[DFT (r2SCAN)] Zr2TiPd4As4 in Pm: N_4d(EF) of Zr in states/(eV·Zr atom) = 0.16, N_3d(EF) of Ti in states/(eV·Ti atom) = 0.36, N_4d(EF) of Pd in states/(eV·Pd atom) = 0.065, N_4s(EF) of As in states/(eV·As atom) = 0.003, N_4p(EF) of As in states/(eV·As atom) = 0.068
[DFT (r2SCAN)] Mg3Rh2AuIn3 in P-62m: N_4d(EF) of Rh in states/(eV·Rh atom) = 0.69, N_5d(EF) of Au in states/(eV·Au atom) = 0.048, N_5s(EF) of In in states/(eV·In atom) = 0.076, N_5p(EF) of In in states/(eV·In atom) = 0.49
[r2SCAN+rVV10] La5BiSb4 in Immm: N_5d(EF) of La in states/(eV·La atom) = 0.066, N_4f(EF) of La in states/(eV·La atom) = 0.018, N_6s(EF) of Bi in states/(eV·Bi atom) = 0.00, N_6p(EF) of Bi in states/(eV·Bi atom) = 0.077, N_5s(EF) of Sb in states/(eV·Sb atom) = 0.00, N_5p(EF) of Sb in states/(eV·Sb atom) = 0.060
[DFT (r2SCAN)] SrV2As2 in I4/mmm: N_4d(EF) of Sr in states/(eV·Sr atom) = 0.12, N_3d(EF) of V in states/(eV·V atom) = 0.78, N_4s(EF) of As in states/(eV·As atom) = 0.021, N_4p(EF) of As in states/(eV·As atom) = 0.14
[DFT (r2SCAN)] Y2ZnInAl in P21/m: N_4d(EF) of Y in states/(eV·Y atom) = 0.91, N_3d(EF) of Zn in states/(eV·Zn atom) = 0.015, N_5s(EF) of In in states/(eV·In atom) = 0.018, N_5p(EF) of In in states/(eV·In atom) = 0.24, N_3p(EF) of Al in states/(eV·Al atom) = 0.23
[DFT (r2SCAN)] LaCrSi2 in Cmcm: N_5d(EF) of La in states/(eV·La atom) = 0.28, N_4f(EF) of La in states/(eV·La atom) = 0.11, N_3d(EF) of Cr in states/(eV·Cr atom) = 0.49, N_3p(EF) of Si in states/(eV·Si atom) = 0.20
[DFT (r2SCAN)] Sc3Ru2Ga in P4/mmm: N_3d(EF) of Sc in states/(eV·Sc atom) = 0.47, N_4d(EF) of Ru in states/(eV·Ru atom) = 0.29, N_4s(EF) of Ga in states/(eV·Ga atom) = 0.022, N_4p(EF) of Ga in states/(eV·Ga atom) = 0.34
[DFT (r2SCAN)] Sc2RuB6 in Pbam: N_3d(EF) of Sc in states/(eV·Sc atom) = 0.23, N_4d(EF) of Ru in states/(eV·Ru atom) = 0.18, N_2p(EF) of B in states/(eV·B atom) = 0.038
[DFT (r2SCAN)] ZrTaRu2Si2 in Pm: N_4d(EF) of Zr in states/(eV·Zr atom) = 0.42, N_5d(EF) of Ta in states/(eV·Ta atom) = 0.74, N_4d(EF) of Ru in states/(eV·Ru atom) = 0.54, N_3p(EF) of Si in states/(eV·Si atom) = 0.14
[DFT (r2SCAN)] La2ZnGa7 in P-4m2: N_5d(EF) of La in states/(eV·La atom) = 0.40, N_4f(EF) of La in states/(eV·La atom) = 0.12, N_3d(EF) of Zn in states/(eV·Zn atom) = 0.009, N_4s(EF) of Ga in states/(eV·Ga atom) = 0.045, N_4p(EF) of Ga in states/(eV·Ga atom) = 0.16
[DFT (r2SCAN)] Ti4Mo5 in C2/m: N_3d(EF) of Ti in states/(eV·Ti atom) = 1.05, N_4d(EF) of Mo in states/(eV·Mo atom) = 0.79
[DFT (r2SCAN)] Fe5Zn3 in Pmm2: N_3d(EF) of Fe in states/(eV·Fe atom) = 0.49, N_3d(EF) of Zn in states/(eV·Zn atom) = 0.011
[DFT (r2SCAN)] Ca2La2Zn3 in R-3m: N_3d(EF) of Ca in states/(eV·Ca atom) = 0.42, N_5d(EF) of La in states/(eV·La atom) = 0.89, N_4f(EF) of La in states/(eV·La atom) = 0.088, N_3d(EF) of Zn in states/(eV·Zn atom) = 0.008
[DFT (r2SCAN)] BaCa4Au4 in P42/n: N_5d(EF) of Ba in states/(eV·Ba atom) = 1.22, N_3d(EF) of Ca in states/(eV·Ca atom) = 0.51, N_5d(EF) of Au in states/(eV·Au atom) = 0.040
[DFT (r2SCAN)] ZrFePt2 in I4/mmm: N_4d(EF) of Zr in states/(eV·Zr atom) = 0.56, N_3d(EF) of Fe in states/(eV·Fe atom) = 0.67, N_5d(EF) of Pt in states/(eV·Pt atom) = 0.13
[DFT (r2SCAN)] Fe2CuZn in Cmm2: N_3d(EF) of Fe in states/(eV·Fe atom) = 0.42, N_3d(EF) of Cu in states/(eV·Cu atom) = 0.10, N_3d(EF) of Zn in states/(eV·Zn atom) = 0.008
[DFT (r2SCAN)] Sc3HfZn8 in P3m1: N_3d(EF) of Sc in states/(eV·Sc atom) = 1.23, N_5d(EF) of Hf in states/(eV·Hf atom) = 1.34, N_3d(EF) of Zn in states/(eV·Zn atom) = 0.015
[DFT (r2SCAN)] Fe2RuSi in Pmmm: N_3d(EF) of Fe in states/(eV·Fe atom) = 0.47, N_4d(EF) of Ru in states/(eV·Ru atom) = 0.45, N_3p(EF) of Si in states/(eV·Si atom) = 0.15
[DFT (r2SCAN)] PdAu2Sn2Sb2 in C2/m: N_4d(EF) of Pd in states/(eV·Pd atom) = 0.24, N_5d(EF) of Au in states/(eV·Au atom) = 0.10, N_5s(EF) of Sn in states/(eV·Sn atom) = 0.086, N_5p(EF) of Sn in states/(eV·Sn atom) = 0.48, N_5s(EF) of Sb in states/(eV·Sb atom) = 0.068, N_5p(EF) of Sb in states/(eV·Sb atom) = 0.51
[DFT (r2SCAN)] La2Ir3ZnGe4 in P-4m2: N_5d(EF) of La in states/(eV·La atom) = 0.64, N_4f(EF) of La in states/(eV·La atom) = 0.093, N_5d(EF) of Ir in states/(eV·Ir atom) = 0.66, N_3d(EF) of Zn in states/(eV·Zn atom) = 0.019, N_4s(EF) of Ge in states/(eV·Ge atom) = 0.030, N_4p(EF) of Ge in states/(eV·Ge atom) = 0.40
[DFT (r2SCAN)] NiRh2Ir in P4mm: N_3d(EF) of Ni in states/(eV·Ni atom) = 1.04, N_4d(EF) of Rh in states/(eV·Rh atom) = 1.02, N_5d(EF) of Ir in states/(eV·Ir atom) = 0.84
[DFT (r2SCAN)] Y2ZrZn6 in P6/mmm: N_4d(EF) of Y in states/(eV·Y atom) = 0.90, N_4d(EF) of Zr in states/(eV·Zr atom) = 1.33, N_3d(EF) of Zn in states/(eV·Zn atom) = 0.014
[DFT (r2SCAN)] ScMo3 in Immm: N_3d(EF) of Sc in states/(eV·Sc atom) = 0.64, N_4d(EF) of Mo in states/(eV·Mo atom) = 0.89
[DFT (r2SCAN)] La2Cu2SnSi in P-6m2: N_5d(EF) of La in states/(eV·La atom) = 0.74, N_4f(EF) of La in states/(eV·La atom) = 0.035, N_3d(EF) of Cu in states/(eV·Cu atom) = 0.065, N_5s(EF) of Sn in states/(eV·Sn atom) = 0.004, N_5p(EF) of Sn in states/(eV·Sn atom) = 0.19, N_3p(EF) of Si in states/(eV·Si atom) = 0.14
[DFT (r2SCAN)] Zr4GaN2 in Cmcm: N_4d(EF) of Zr in states/(eV·Zr atom) = 0.50, N_4s(EF) of Ga in states/(eV·Ga atom) = 0.006, N_4p(EF) of Ga in states/(eV·Ga atom) = 0.16, N_2p(EF) of N in states/(eV·N atom) = 0.054
[DFT (r2SCAN)] BiMgTeO6 in P-31c: N_6s(EF) of Bi in states/(eV·Bi atom) = 0.52, N_6p(EF) of Bi in states/(eV·Bi atom) = 0.016, N_5s(EF) of Te in states/(eV·Te atom) = 0.013, N_5p(EF) of Te in states/(eV·Te atom) = 0.033, N_2p(EF) of O in states/(eV·O atom) = 0.26
[DFT (r2SCAN)] TaNiP in P21/m: N_5d(EF) of Ta in states/(eV·Ta atom) = 0.77, N_3d(EF) of Ni in states/(eV·Ni atom) = 0.50, N_3p(EF) of P in states/(eV·P atom) = 0.11
[r2SCAN+rVV10] Y4AgTe2Se in P2/m: N_4d(EF) of Ag in states/(eV·Ag atom) = 0.046, N_4d(EF) of Y in states/(eV·Y atom) = 0.90, N_5s(EF) of Te in states/(eV·Te atom) = 0.005, N_5p(EF) of Te in states/(eV·Te atom) = 0.12, N_4p(EF) of Se in states/(eV·Se atom) = 0.054
[DFT (r2SCAN)] MgTi5In2 in Amm2: N_3d(EF) of Ti in states/(eV·Ti atom) = 0.62, N_5s(EF) of In in states/(eV·In atom) = 0.007, N_5p(EF) of In in states/(eV·In atom) = 0.17
[DFT (r2SCAN)] NbRh5Ge in P4/mmm: N_4d(EF) of Nb in states/(eV·Nb atom) = 0.28, N_4d(EF) of Rh in states/(eV·Rh atom) = 0.64, N_4s(EF) of Ge in states/(eV·Ge atom) = 0.033, N_4p(EF) of Ge in states/(eV·Ge atom) = 0.15
[DFT (r2SCAN)] LaY6In in P4/mmm: N_5d(EF) of La in states/(eV·La atom) = 0.66, N_4f(EF) of La in states/(eV·La atom) = 0.080, N_4d(EF) of Y in states/(eV·Y atom) = 0.70, N_5s(EF) of In in states/(eV·In atom) = 0.008, N_5p(EF) of In in states/(eV·In atom) = 0.18
[DFT (r2SCAN)] CaMg6Ga2 in P4/mmm: N_3d(EF) of Ca in states/(eV·Ca atom) = 0.31, N_4s(EF) of Ga in states/(eV·Ga atom) = 0.045, N_4p(EF) of Ga in states/(eV·Ga atom) = 0.48